[r2SCAN+rVV10] AgBr₅K₆ in C2/m: 3p-projected electron count per K site in the occupied bands = 6.0, K 3p-band center vs. VBM (occupied states) = -13.57 eV, 4d-projected electron count per Ag site in the occupied bands = 10, Ag 4d-band center vs. VBM (occupied states) = -2.67 eV, 4p-projected electron count per Br site in the occupied bands = 5.8, Br 4p-band center vs. VBM (occupied states) = -2.62 eV
[mBEEF] Ag₄PdZn₅ in P4/mmm, (101) facet, d_slab = 12.1 Å: electronic density of states near the Fermi level (within about 0.2 eV) = 0.285 states/eV per atom
[r2SCAN+rVV10 with HSE06 band edges] R-3m Ti5Al2C3(0001) on Pnma Bi2S3(100) (remark: this method failed a lab check: a barrier's change between two metals on one substrate): n-type Schottky barrier = -0.234 eV, p-type Schottky barrier = 1.86 eV
[PBEsol] beta-pyrochlore KO₆Os₂: formation energy from the elements = -1.27 eV/atom
[r2SCAN] LaRh₃Sb₂ in C2/m: ρ = 9.52 g cm⁻³, energy relative to competing phases = -28 meV per atom, E_coh = 5.05 eV/atom, total density of states (TDOS) at EF = 0.31 per eV per atom
[r2SCAN] ErPdAl in Pnma: K0 = 109 GPa
[r2SCAN] As₂CrNiSr in I-4m2: site-projected magnetic moment of Cr = 2.69 μ_B, site-projected magnetic moment of Ni = -0.65 μ_B, site-projected magnetic moment of As = -0.15 μ_B
[r2SCAN] BaIn₂Mg₂ in I4/mmm, lattice parameters set to BaMg₂Au₂ values (remark: without LO-TO splitting): maximum zone-center phonon frequency (no LO-TO splitting) = 270 cm-1